DFT results

Calculations on Eu5Zr3S12 (space group #189) with DFT-r2SCAN yield a formation energy of -2.13 eV per atom.

Calculations on BaCo2Al9 (space group P6/mmm) with DFT-r2SCAN yield a formation energy of -0.42 eV per atom.